DFT results

Hf3GeO8 [I-42m, no. 121] by r2SCAN shifted to the HSE06 gap -> threshold energy for direct absorption of 1 per micrometer 6.59 eV, calculated onset energy in excess of the band gap E_g 0.21 eV, threshold energy for direct absorption of 10 per micrometer 6.76 eV, optical absorption coefficient for vertical transitions at a wavelength of 589 nm 0.00 per μm, ideal solar cell efficiency for a 0.5 μm thick absorber with direct absorption only 0.0 %
NaBi(SO4)2 [P2_1/m, no. 11] by r2SCAN shifted to the HSE06 gap+SOC -> threshold energy for direct absorption of 1 per micrometer 4.89 eV, calculated onset energy in excess of the band gap E_g 0.10 eV, threshold energy for direct absorption of 10 per micrometer 4.95 eV, optical absorption coefficient for vertical transitions at a wavelength of 589 nm 0.00 per μm, ideal solar cell efficiency for a 0.5 μm thick absorber with direct absorption only 0.0 %
lorenzenite (Na2Ti2Si2O9) by r2SCAN shifted to the HSE06 gap -> threshold energy for direct absorption of 1 per micrometer 5.16 eV, calculated onset energy in excess of the band gap E_g 0.07 eV, threshold energy for direct absorption of 10 per micrometer 5.18 eV, optical absorption coefficient for vertical transitions at a wavelength of 589 nm 0.00 per μm, ideal solar cell efficiency for a 0.5 μm thick absorber with direct absorption only 0.0 %
AgBiMo2O8 [I-4, no. 82] by r2SCAN shifted to the HSE06 gap -> threshold energy for direct absorption of 1 per micrometer 3.54 eV, calculated onset energy in excess of the band gap E_g 0.10 eV, threshold energy for direct absorption of 10 per micrometer 3.74 eV, optical absorption coefficient for vertical transitions at a wavelength of 589 nm 0.00 per μm, ideal solar cell efficiency for a 0.5 μm thick absorber with direct absorption only 1.1 %
NaLiBe2F6 [C2/c, no. 15] by r2SCAN shifted to the HSE06 gap -> threshold energy for direct absorption of 1 per micrometer 10.06 eV, calculated onset energy in excess of the band gap E_g 0.08 eV, threshold energy for direct absorption of 10 per micrometer 10.81 eV, optical absorption coefficient for vertical transitions at a wavelength of 589 nm 0.00 per μm, ideal solar cell efficiency for a 0.5 μm thick absorber with direct absorption only 0.0 %
BaBiIO6 [P312, no. 149] by r2SCAN shifted to the HSE06 gap+SOC -> threshold energy for direct absorption of 1 per micrometer 3.86 eV, calculated onset energy in excess of the band gap E_g 0.05 eV, threshold energy for direct absorption of 10 per micrometer 4.11 eV, optical absorption coefficient for vertical transitions at a wavelength of 589 nm 0.00 per μm, ideal solar cell efficiency for a 0.5 μm thick absorber with direct absorption only 0.1 %
TmTiO3Cl [C2/m, no. 12] by r2SCAN shifted to the HSE06 gap (remark: 4f levels left out) -> threshold energy for direct absorption of 1 per micrometer 4.89 eV, calculated onset energy in excess of the band gap E_g 0.04 eV, threshold energy for direct absorption of 10 per micrometer 5.37 eV, optical absorption coefficient for vertical transitions at a wavelength of 589 nm 0.00 per μm, ideal solar cell efficiency for a 0.5 μm thick absorber with direct absorption only 0.0 %
BaCaPa2O7 [I-4m2, no. 119] by r2SCAN shifted to the HSE06 gap+SOC -> threshold energy for direct absorption of 1 per micrometer 5.03 eV, calculated onset energy in excess of the band gap E_g 0.46 eV, threshold energy for direct absorption of 10 per micrometer 5.78 eV, optical absorption coefficient for vertical transitions at a wavelength of 589 nm 0.00 per μm, ideal solar cell efficiency for a 0.5 μm thick absorber with direct absorption only 0.0 %
Ni(HSeO3)2·4H2O [C2/c, no. 15] by r2SCAN+U+rVV10 shifted to the HSE06 gap -> threshold energy for direct absorption of 1 per micrometer 5.86 eV, calculated onset energy in excess of the band gap E_g 0.06 eV, threshold energy for direct absorption of 10 per micrometer 6.34 eV, optical absorption coefficient for vertical transitions at a wavelength of 589 nm 0.00 per μm, ideal solar cell efficiency for a 0.5 μm thick absorber with direct absorption only 0.0 %
CsV3O8 [P2_1/m, no. 11] by r2SCAN shifted to the HSE06 gap -> threshold energy for direct absorption of 1 per micrometer 3.57 eV, calculated onset energy in excess of the band gap E_g 0.12 eV, threshold energy for direct absorption of 10 per micrometer 3.61 eV, optical absorption coefficient for vertical transitions at a wavelength of 589 nm 0.00 per μm, ideal solar cell efficiency for a 0.5 μm thick absorber with direct absorption only 0.9 %
NH4LiPO3F [P2_1/c, no. 14] by r2SCAN+rVV10 shifted to the HSE06 gap -> threshold energy for direct absorption of 1 per micrometer 8.16 eV, calculated onset energy in excess of the band gap E_g 0.76 eV, threshold energy for direct absorption of 10 per micrometer 9.12 eV, optical absorption coefficient for vertical transitions at a wavelength of 589 nm 0.00 per μm, ideal solar cell efficiency for a 0.5 μm thick absorber with direct absorption only 0.0 %
C11H12Cl2N2OS [P-1, no. 2] by r2SCAN+rVV10 shifted to the HSE06 gap -> threshold energy for direct absorption of 1 per micrometer 4.16 eV, calculated onset energy in excess of the band gap E_g 0.04 eV, threshold energy for direct absorption of 10 per micrometer 4.61 eV, optical absorption coefficient for vertical transitions at a wavelength of 589 nm 0.00 per μm, ideal solar cell efficiency for a 0.5 μm thick absorber with direct absorption only 0.0 %